Simulation summary

FeOCl·H₂O (No. 4) | DFT (r2SCAN) | magnetic moment per formula unit: 0.00 μB
Cs₂Fe₂V₂O₉ (No. 164) | r²SCAN+U | magnetic moment per formula unit: 0.00 μB
Ca₂AgZn (No. 123) | r²SCAN+rVV10 | magnetic moment per formula unit: 0.00 μB
Th5CdAs4 (R-3m) | r²SCAN+rVV10 | magnetic moment per formula unit: 0.00 μB
cupric selenide (No. 129) | r²SCAN+rVV10 | magnetic moment per formula unit: 0.00 μB
CsCl-type YIr | hybrid DFT (HSE06) (remark: in its own antiferromagnetic order) | magnetic moment per formula unit: 0.00 μB
TcRuSi (No. 107) | DFT (PBEsol) | magnetic moment per formula unit: 0.00 μB
CrCu5 (Cmmm) | DFT (PBEsol) (remark: another spin order may be lower) | magnetic moment per formula unit: 3.68 μB
GdRu₃Pt₃As₄ (No. 187) | PBE+U | magnetic moment per formula unit: 0.00 μB
AlMo₄S₈ (No. 216) | DFT (r2SCAN) (remark: the magnetic order is undecided) | magnetic moment per formula unit: 1.00 μB
FeCo₆Ga (No. 187) | DFT (r2SCAN) | magnetic moment per formula unit: 13.09 μB
Ir₂MnAl (No. 123) | DFT (r2SCAN) (remark: the magnetic order is undecided) | magnetic moment per formula unit: 0.00 μB